According to r2SCAN+rVV10, Mg5Te4S (I-4m2) has a maximum thickness-mode coupling k_t² for longitudinal bulk acoustic waves of 1.1 %, a maximum longitudinal piezoelectric strain coefficient of 5.6 pC/N, a maximum longitudinal piezoelectric stress coefficient of 0.22 C/m², a maximum effective transverse piezoelectric coefficient e31,f of 0.22 C/m², a highest longitudinal piezoelectric g constant of 85.3 mV m/N and a maximum piezoelectric energy-harvesting FOM (e31,f)²/(ε_0ε_r) of 0.7 GPa.